Compound  Space group  Theory  Result
BaCd$_4$S$_5$  P$\bar{4}$m2, No. 115  r²SCAN+rVV10  volume of the unit cell 254.6 Å³; number of atoms in the cell 10; volume per atom 25.46 Å³
RbNaS  P-6m2  MS2  volume of the unit cell 88.90 Å³; number of atoms in the cell 3
TiVF$_6$  P4/mcc, No. 124  r²SCAN+rVV10  volume of the unit cell 225.6 Å³; number of formula units Z 2
Cs$_8$In$_2$O$_7$  P2$_1$/c, No. 14  r2SCAN meta-GGA  volume of the unit cell 899.6 Å³; number of atoms in the cell 34
GeSn7  P-43m  GFN1-xTB (tight binding)  volume of the unit cell 261.2 Å³; number of formula units Z 1
NaYSeTe  R3m, No. 160  vdW-DF-C09  volume of the unit cell (hexagonal axes, 12 atoms) 331.9 Å³
SrHf$_2$CoP$_4$  R$\bar{3}$m, No. 166  r2SCAN meta-GGA  volume of the unit cell (hexagonal axes) 921.1 Å³; number of formula units Z 6
Ga5AlAs6  Cm  GFN1-xTB (tight binding)  volume of the unit cell 567.1 Å³; number of formula units Z 2; volume per atom 23.63 Å³
alpha-cobalt  P6$_3$/mmc, No. 194  SevenNet-l3i5 (machine-learned potential)  volume of the unit cell 21.62 Å³; number of atoms in the cell 2
FeMnSe$_3$  P2$_1$/m, No. 11  PET-OMat-S (machine-learned potential)  volume of the unit cell 186.6 Å³; number of atoms in the cell 10
tungsten triselenide (WSe$_3$)  Pm$\bar{3}$m, No. 221  DFT (PBE)  volume of the unit cell (4 atoms) 121.4 Å³
scandium(III) telluride (Sc$_2$Te$_3$)  R$\bar{3}$c, No. 167  HSE06 hybrid DFT  volume of the unit cell (hexagonal axes) 910.5 Å³; number of atoms in the cell 30
C15 NaPt$_2$  -  r2SCAN meta-GGA  volume of the unit cell 423.2 Å³; number of formula units Z 8
Zr2Co  I4/mmm  EAM (force field)  volume of the unit cell (Z = 2) 109.9 Å³
Sc$_2$AlN$_3$  Immm, No. 71  SevenNet-l3i5+D3(BJ) (machine-learned potential)  volume of the unit cell (12 atoms) 124.2 Å³; volume per atom 10.35 Å³
Tl$_2$GaTi(AsO$_4$)$_3$  Cc, No. 9  r2SCAN meta-GGA  volume of the unit cell (Z = 4) 1126 Å³